Calculated properties

With r2SCAN, we obtain for cubic CaPt2In3 (Pn-3m, cubic) an energy above the convex hull of 77 meV/atom, a cohesive energy E_c of 4.14 eV per atom, an electronic DOS g(E_F) of 0.57 per eV per atom, a bare linear specific-heat coefficient γ_b of 8.04 mJ/(mol K²), a calculated density of 9.24 g/cm³ and a heat of formation with spin-orbit effects included of -0.674 eV per atom.
Calculations on Y3InO (I4/mmm) with r2SCAN yield an energy above the convex hull of 64 meV/atom, a cohesive energy E_c of 5.04 eV per atom, an electronic DOS g(E_F) of 0.55 per eV per atom, a bare linear specific-heat coefficient γ_b of 6.45 mJ/(mol K²) and a calculated density of 5.65 g/cm³.
With r2SCAN, we obtain for orthorhombic Sr3In8Ge3 (Immm, orthorhombic) an energy above the convex hull of 111 meV/atom, a cohesive energy E_c of 2.91 eV per atom, an electronic DOS g(E_F) of 0.39 per eV per atom, a bare linear specific-heat coefficient γ_b of 12.9 mJ/(mol K²) and a calculated density of 6.18 g/cm³.
With r2SCAN, we obtain for CoNi4Pt3 (C2/m) an energy above the convex hull of 55 meV/atom, a cohesive energy E_c of 5.11 eV per atom, an electronic DOS g(E_F) of 0.71 per eV per atom, a bare linear specific-heat coefficient γ_b of 13.44 mJ/(mol K²), a calculated density of 14.31 g/cm³ and a heat of formation with spin-orbit effects included of -0.059 eV per atom.
Calculations on monoclinic Y8In2Ga (C2/m, monoclinic) with r2SCAN yield an energy above the convex hull of 78 meV/atom, a cohesive energy E_c of 4.04 eV per atom, an electronic DOS g(E_F) of 0.89 per eV per atom, a bare linear specific-heat coefficient γ_b of 23.0 mJ/(mol K²) and a calculated density of 5.24 g/cm³.
With r2SCAN, we obtain for tetragonal Sr2Au4SnGe3 (P-4m2, tetragonal) an energy above the convex hull of 9 meV/atom, a cohesive energy E_c of 3.74 eV per atom, an electronic DOS g(E_F) of 0.35 per eV per atom, a bare linear specific-heat coefficient γ_b of 8.2 mJ/(mol K²), a calculated density of 9.64 g/cm³ and a heat of formation with spin-orbit effects included of -0.541 eV per atom.
Calculations on Sr5LaZn6 (Cmmm) with r2SCAN yield an energy above the convex hull of 39 meV/atom, a cohesive energy E_c of 2.01 eV per atom, an electronic DOS g(E_F) of 0.64 per eV per atom, a bare linear specific-heat coefficient γ_b of 18.0 mJ/(mol K²) and a calculated density of 4.67 g/cm³.
With r2SCAN, we obtain for tetragonal Ni4Cu3 (I4/mmm, tetragonal) an energy above the convex hull of 36 meV/atom, a cohesive energy E_c of 4.29 eV per atom, an electronic DOS g(E_F) of 0.68 per eV per atom, a bare linear specific-heat coefficient γ_b of 11.20 mJ/(mol K²) and a calculated density of 9.26 g/cm³.